Computed values

crystal & space group & functional & result \\
\hline
Mg$_{2}$GeSiN$_{4}$ & Pc & MACE-MPA-0 (machine-learned potential) & unit-cell volume 184.2 Å³; number of formula units Z 2; volume per atom 11.51 Å³ \\
Sr2NbSnO6 & P4/mmm & MACE-MPA-0 (machine-learned potential) & unit-cell volume 138.5 Å³; number of atoms in the cell 10 \\